crystal; space group; theory; result
WTl2RbF6; C2/m, No. 12; r²SCAN+U; "m_e* (⊥ bc) 0.36 m_0; effective electron mass in the b direction 0.73 m_0; electron effective mass m_e* along the c direction 0.81 m_0"
Cd2At3Br; Pmm2; r²SCAN+rVV10; "effective electron mass in the b direction 0.17 m_0; electron effective mass along the a axis 0.20 m_0; electron effective mass m_e* along the c direction 0.22 m_0"
V3Nb2Cu15Se20; P-42m, No. 111; DFT (r2SCAN); effective mass of electrons in the (001) plane 1.8 m_0
pabstite (SnBaSi3O9); -; DFT (r2SCAN); "effective mass of electrons in the (001) plane 0.58 m_0; electron effective mass m_e* along the c direction 0.44 m_0"
MnK2P2O7; P21/c, No. 14; r²SCAN+U; "electron mass 4° off the ab-plane normal 0.51 m_0; effective electron mass in the b direction 0.52 m_0; m_e* at 4° from a 0.53 m_0"
Al6Ge5; R-3c, No. 167; DFT (r2SCAN); "effective mass of electrons in the (001) plane 0.25 m_0; electron effective mass m_e* along the c direction 0.30 m_0"
Ca7Cu17O24; Pm; DFT (r2SCAN); "electron mass 6° off the ab-plane normal 2.1 m_0; effective electron mass in the b direction 2.5 m_0; m_e* at 6° from a 8.0 m_0"
Rh2TaLaSb2; Pmn21, No. 31; DFT (r2SCAN); "effective electron mass in the b direction 0.37 m_0; electron effective mass along the a axis 0.44 m_0; electron effective mass m_e* along the c direction 1.2 m_0"